Al on Mg's site in Mg2Ga2SeS4 in P-3m1 was studied in hybrid DFT (HSE06), where its transition level above valence band (+1/0) equals 1.31 eV and its transition level below conduction band (+1/0) equals 0.03 eV.
Electron carriers in rhombohedral TlTbSe2 in R-3m was studied in r²SCAN+SOC, where its Seebeck coefficient at 300 K (doping 1e+18 per cm³) equals -648 μV/K, its Seebeck coefficient at 300 K (doping 1e+19 per cm³) equals -451 μV/K, its Seebeck coefficient at 300 K (doping 1e+20 per cm³) equals -257 μV/K and its Seebeck coefficient at 300 K (doping 1e+21 per cm³) equals -99 μV/K.
Within r²SCAN+SOC, hole carriers in orthorhombic ordered Ba0.25Sr0.75O in Cmmm is found to have a Seebeck coefficient at 600 K (doping 1e+18 per cm³) of 801 μV/K, a Seebeck coefficient at 600 K (doping 1e+19 per cm³) of 603 μV/K, a Seebeck coefficient at 600 K (doping 1e+20 per cm³) of 407 μV/K and a Seebeck coefficient at 600 K (doping 1e+21 per cm³) of 227 μV/K.
hexagonal CdSe in P63mc was studied in r²SCAN+SOC (remark: The undoped crystal's own electrons and holes change the coefficient by 10 μV/K or more up to 10¹⁸ per cm³ at 900 K, and the second set's often at heavier doping and lower temperature too. Those values hang on the gap, and on giving electrons and holes the same relaxation time. r2SCAN usually makes a gap too narrow. HSE06 gives these bands a gap of 1.43 eV), where its undoped conductivity over relaxation time (a, 600 K) equals 0.00026 ×10¹⁸ per Ω m s, its undoped conductivity over relaxation time (a, 900 K) equals 0.012 ×10¹⁸ per Ω m s, its undoped conductivity over relaxation time (c, 600 K) equals 0.00027 ×10¹⁸ per Ω m s and its undoped conductivity over relaxation time (c, 900 K) equals 0.012 ×10¹⁸ per Ω m s.
an amorphous solid of 37.5% Li, 12.5% P, 50.0% S by atoms was studied in r²SCAN+rVV10 (remark: a learned potential made the glass; this method failed its lab check; its conductivities tend to be low), where its Allen-Feldman thermal conductivity (100 K) equals 0.285 W/(m K), its Allen-Feldman thermal conductivity (150 K) equals 0.347 W/(m K), its Allen-Feldman thermal conductivity (200 K) equals 0.382 W/(m K), its Allen-Feldman thermal conductivity (250 K) equals 0.402 W/(m K), its Allen-Feldman thermal conductivity (400 K) equals 0.428 W/(m K) and its Allen-Feldman thermal conductivity (500 K) equals 0.435 W/(m K).
Within r²SCAN+rVV10, orthorhombic FrCuPuS3 in Cmcm (remark: has imaginary modes; without LO-TO splitting) is found to have a top optical phonon of 319 cm⁻¹.
trigonal Sc3Zn2Ga in P-3m1 was studied in PET-MAD-S 1.6 (machine-learned potential), where its lowest optical phonon at the zone centre (negative if imaginary) equals 84.22 cm⁻¹.
Within DFT (PBEsol), tetragonal ordered BaEuIn0.5Ga1.5Al2 in I4mm is found to have a transverse speed of sound in a polycrystal of 2.072 km/s and an elastic Debye temperature of 231.5 K.